[MACE-MPA-0 (machine-learned potential)] Cd2O3SZn2 [P4/mmm]: unit cell volume (Z = 1) = 111.3 Å³, volume per atom = 13.92 Å³
[MACE-MPA-0 (machine-learned potential)] GeRu4Si [Pmc21]: unit cell volume = 163.4 Å³, number of formula units Z = 2
[r2SCAN+rVV10] Cl2S2Ti [C2/m]: unit cell volume (Z = 4) = 424.4 Å³, volume per atom = 21.22 Å³
[LDA] Al2As3Ga [Immm]: unit cell volume (12 atoms) = 215.8 Å³
[OFR2] LaO3Y [R-3]: unit cell volume (hexagonal axes) = 470.5 Å³, number of formula units Z = 6
[GGA-PBEsol] tetragonal O3SrZr [I4/mcm]: unit cell volume (Z = 4) = 274.0 Å³, volume per atom = 13.70 Å³
[PET-OMAD-S+D3(BJ) (machine-learned potential)] ordered ZnS0.5Te0.5 [R3m]: unit cell volume (hexagonal axes) = 272.3 Å³, number of atoms in the cell = 12
[HSE] θ-Al2Cu: unit cell volume = 177.1 Å³, number of formula units Z = 4, volume per atom = 14.76 Å³
[r²SCAN] NbMoS3 [P21/m]: unit cell volume (Z = 2) = 173.5 Å³
[CHGNet 0.3.0+D3(BJ) (machine-learned potential)] antifluorite Li2S [Fm-3m]: unit cell volume (12 atoms) = 170.1 Å³
[r²SCAN] BaCuS3Y [Cmcm]: unit cell volume (24 atoms) = 555.8 Å³
[r²SCAN] AuBa4KS4 [I4/mmm]: unit cell volume = 670.6 Å³, number of atoms in the cell = 20
[GGA-PBE] BBe4Ir3 [Cmmm]: unit cell volume = 165.9 Å³, number of formula units Z = 2
[SCAN] Bi2O6PbSr [R3]: unit cell volume (hexagonal axes, Z = 3) = 486.1 Å³
[r²SCAN] Ti3TaRh [C2/m]: unit cell volume = 323.4 Å³, number of formula units Z = 4
[GGA-PBEsol] PtAuAg2 [R-3m]: unit cell volume (hexagonal axes) = 193.8 Å³, number of atoms in the cell = 12